Calculated properties

Tersoff (force field) predicts that Ge5Si9 (space group Imm2) has a unit-cell volume of 585.5 Å³ and a number of formula units Z of 2. r2SCAN meta-GGA gives BaHfBi2 (space group R-3m) a volume of the conventional unit cell (hexagonal axes, 12 atoms) of 411.1 Å³. DFT (PBEsol) predicts that ZrIr2Si3 (space group I4/mmm) has a unit cell volume of 381.2 Å³ and a number of formula units Z of 4. MACE-MPA-0 (machine-learned potential) gives BiRuO3 (space group R3m) a unit cell volume (hexagonal axes, Z = 3) of 202.1 Å³ and a volume per atom of 13.47 Å³.